r2SCAN meta-GGA run on BaBe2GaP3 (P42/mmc) finished: conventional cell volume = 264.7 Å³, number of formula units Z = 2
r2SCAN meta-GGA run on tetragonal K₅AuO₂S (P4/mmm) finished: conventional cell volume (9 atoms) = 247.1 Å³
HSE06 hybrid DFT run on trigonal CuAg₃Au₃In₅ (P3m1) finished: conventional cell volume = 263.5 Å³, number of formula units Z = 1
DFT-LDA run on GaAlAsSb (P3m1) finished: conventional cell volume = 100.7 Å³, number of formula units Z = 1
r2SCAN meta-GGA run on orthorhombic LuCu₃Ga₂ (Cmmm) finished: conventional cell volume (Z = 2) = 180.4 Å³
r2SCAN+rVV10 run on InGa3Sb3As (P3m1) finished: conventional cell volume (8 atoms) = 228.2 Å³
r2SCAN meta-GGA run on cubic Ni₃In (Pm3̄m) finished: conventional cell volume (4 atoms) = 50.60 Å³
r2SCAN meta-GGA run on monoclinic sodium zinc orthosilicate (Pc) finished: conventional cell volume = 199.5 Å³, number of formula units Z = 2